| Crystal | Space group | Method | Remark | Result |
|---|---|---|---|---|
| germanium-antimony-selenium glass (26 at.% Ge, 17 at.% Sb and 57 at.% Se) | - | r2SCAN meta-GGA | a learned potential made the glass | static dielectric constant 17.287 |
| Zr4FePt | P4/mcc | r2SCAN meta-GGA | - | volume dependence of the magnetic moment, ∂ln m/∂ln V 2.47; bulk modulus (K) 116 GPa |
| Cr2PaNpO8 | C2 | r2SCAN+U | - | NN Cr–O separation 1.86 Å; NN Pa–O separation 2.13 Å; NN Np–O separation 2.22 Å |
| Mg7GeV15O31(OH) | P1 | r2SCAN+U | - | volume per atom 10.7 Å3/atom |